Calculations on AgAs2Ga3Se2 in P-4m2, No. 115 with r2SCAN + spin-orbit coupling (remark: The undoped crystal's own electrons and holes change the coefficient by 10 μV/K or more up to 10¹⁸ per cm³ at 600 K and up to 10¹⁹ at 900 K, and the second set's often at heavier doping and lower temperature too. Those values, of which some even have their sign reversed, hang on the gap, and on giving electrons and holes the same relaxation time. r2SCAN usually makes a gap too narrow. HSE06 gives these bands a gap of 0.87 eV) yield an intrinsic charge-carrier density (ni, 300 K) of 1.2e+15 cm⁻³, an intrinsic charge-carrier density (ni, 600 K) of 2.3e+17 cm⁻³ and an intrinsic charge-carrier density (ni, 900 K) of 1.8e+18 cm⁻³.
Calculations on As2NiZr2 in P63/mmc, No. 194 with r2SCAN + spin-orbit coupling (remark: The undoped crystal's own electrons and holes change the coefficient by 10 μV/K or more up to 10²¹ per cm³ at 300 K, up to 10²¹ at 600 K and up to 10²¹ at 900 K, and the second set's often at heavier doping and lower temperature too. Those values, of which some even have their sign reversed, hang on the overlap, and on giving electrons and holes the same relaxation time. r2SCAN can close a real gap. HSE06 gives these bands no gap) yield an intrinsic charge-carrier density (ni, 300 K) of 6.1e+20 cm⁻³, an intrinsic charge-carrier density (ni, 600 K) of 6.9e+20 cm⁻³ and an intrinsic charge-carrier density (ni, 900 K) of 8.3e+20 cm⁻³.